Simulation summary

- La3LuAl4O12 [Im-3m]: MACE-MPA-0 (machine-learned potential) cell volume V (40 atoms) 431.8 Å³
- CoAuS2 [P2/c]: r²SCAN50 volume of the unit cell (8 atoms) 132.9 Å³, volume per atom 16.61 Å³
- Cd2PAt [I-42d]: GGA-PBEsol unit-cell volume 514.1 Å³, number of atoms in the cell 16
- sodium carbonate (Na2CO3) [Cc]: GGA-PBEsol unit cell volume 275.3 Å³, number of atoms in the cell 24
- Hg2CuTi-type CoTi2Ge: LDA unit cell volume (16 atoms) 211.8 Å³, volume per atom 13.24 Å³
- TiRaO3 [Pm-3m]: r²SCAN+D3(BJ)-ATM conventional cell volume (5 atoms) 66.02 Å³
- K2Ni12As7 [P-6]: r²SCAN unit cell volume 295.1 Å³, number of formula units Z 1, volume per atom 14.05 Å³
- CdPb2Te3 [Immm]: GGA-PBEsol volume of the conventional unit cell (Z = 2) 374.8 Å³
- RuTaCN [P3m1]: MACE-MPA-0 (machine-learned potential) unit-cell volume (4 atoms) 44.56 Å³
- MoAmO4Br [P-1]: r²SCAN unit cell volume (28 atoms) 523.3 Å³
- Ni2FeBi3S8 [R-3m]: GGA-PBE (remark: doubtful) conventional cell volume (hexagonal axes, Z = 3) 909.4 Å³
- Zr3NiCu2Al3 [P-62m]: MACE-MPA-0 (machine-learned potential) volume of the unit cell 147.9 Å³, number of formula units Z 1
- Cu4RbTeS2 [P4/mmm]: r²SCAN volume of the conventional unit cell (Z = 1) 156.2 Å³
- HgLuOS [Cmme]: GGA-PBEsol cell volume V (Z = 4) 291.2 Å³
- FePtPdNi [Pmm2]: MACE-MPA-0 (machine-learned potential) conventional cell volume 165.0 Å³, number of atoms in the cell 12, volume per atom 13.75 Å³
- CuMo [P4/mmm]: PET-OMAD-S (machine-learned potential) volume of the unit cell 26.73 Å³, number of atoms in the cell 2
- AgTa5 [C2/m]: PET-OMAD-S (machine-learned potential) volume of the unit cell (12 atoms) 210.7 Å³
- Ni6SbSe2 [I4mm]: LDA cell volume 238.2 Å³, number of formula units Z 2
- Ni3Pd2CrP3 [Amm2]: HSEsol unit cell volume 211.8 Å³, number of atoms in the cell 18, volume per atom 11.77 Å³
- Fe2Mn [Fmmm]: MEAM (force field) unit cell volume 142.7 Å³, number of formula units Z 4
- calcite-type manganese carbonate: PBE+D3 (remark: D3 may have made this false) volume of the conventional unit cell (hexagonal axes) 307.2 Å³, number of formula units Z 6
- AlGaNiAg [P4mm]: LDA unit cell volume 53.97 Å³, number of formula units Z 1
- In2SiO5 [Pnma]: r²SCAN volume of the unit cell 429.7 Å³, number of formula units Z 4
- Cd4SSe3 [Pm]: GGA-PBE volume of the unit cell 231.5 Å³, number of formula units Z 1
- ZnCdTe2 [P-4m2]: GGA-PBEsol unit cell volume 124.1 Å³, number of formula units Z 1, volume per atom 31.02 Å³
- triiron phosphide (Fe3P) [I-4]: OFR2 unit cell volume (32 atoms) 349.4 Å³
- GeSi2O6 [C2]: r²SCAN conventional cell volume (Z = 2) 232.4 Å³, volume per atom 12.91 Å³
- Co6VMnSi4 [C2/m]: GGA-PBEsol unit cell volume (Z = 2) 258.7 Å³
- Co5IrTa2 [Amm2]: PET-OMat-S (machine-learned potential) unit cell volume (Z = 2) 201.8 Å³
- LaScSe3 [P21/m]: LDA unit cell volume 255.2 Å³, number of atoms in the cell 10, volume per atom 25.52 Å³
- Pb2HgTiO5 [P4mm]: r²SCAN unit-cell volume (9 atoms) 141.4 Å³
- Cu2Ta [P6/mmm]: MACE-MPA-0 (machine-learned potential) volume of the unit cell 41.68 Å³, number of formula units Z 1